{"compound": "Ag2HgS4Si (001) surface", "space_group": "I-42m", "system": "terminated by a half-occupied layer of Ag, with 2 S beneath, from the bulk band edges", "method": "hybrid DFT (HSE06)", "surface ionization potential [eV]": 5.6}
{"compound": "MgBeS2", "space_group": "I-42d", "system": "(102) surface", "method": "DFT (r2SCAN)", "surface ionization potential [eV]": 6.7}
{"compound": "CuCdF4", "space_group": "I4/mcm", "system": "(101) surface, ending in F over Cd, from the bulk band edges", "method": "hybrid DFT (HSE06)", "surface ionization potential [eV]": 8.8}
{"compound": "Ni2O6SbSc (11-20) surface", "space_group": "R3", "system": "O-terminated, with O, O and Ni2ScSb beneath, from the bulk band edges", "method": "r2SCAN+U", "surface ionization potential [eV]": 7.2}
{"compound": "AlGa2NP2 (100) surface", "space_group": "I-4m2", "system": "7.3 Å film", "method": "hybrid DFT (HSE06)", "surface ionization potential [eV]": 5.6}
{"compound": "CuKS4Y2 (001) surface", "space_group": "Cmcm", "system": "S-terminated, with Y beneath, from the bulk band edges", "method": "DFT (r2SCAN)", "surface ionization potential [eV]": 5.1}
{"compound": "O5PdSe2 (110) surface", "space_group": "C2/c", "system": "SeO-terminated, with 2 O beneath, from the bulk band edges", "method": "r2SCAN+rVV10", "surface ionization potential [eV]": 5.2}
{"compound": "BrCsF (001) surface", "space_group": "I4/mmm", "system": "F-terminated, with Cs beneath, from the bulk band edges", "method": "r2SCAN+rVV10", "surface ionization potential [eV]": 5.4}
{"compound": "O9Y4 (001) surface", "space_group": "C2/m", "method": "r2SCAN+rVV10", "surface ionization potential [eV]": 6.2}
{"compound": "PRhSb (001) surface", "space_group": "P2_1/c", "system": "Sb-terminated, with P beneath, from the bulk band edges", "method": "hybrid DFT (HSE06)", "surface ionization potential [eV]": 5.0}
{"compound": "pseudobrookite-type magnesium dititanate (001) surface", "system": "MgO-terminated, with O beneath, from the bulk band edges", "method": "hybrid DFT (HSE06)", "surface ionization potential [eV]": 6.3}
{"compound": "PtS (platinum(II) sulfide)", "space_group": "P4_2/mmc", "system": "(101) face", "method": "DFT (r2SCAN)", "surface ionization potential [eV]": 5.7}